Simulation summary

compound, space group, theory, volume of the unit cell [Å³], number of atoms in the cell
Sc2Ni6B, Fm-3m, PET-OMat-S (machine-learned potential), 432.4, 36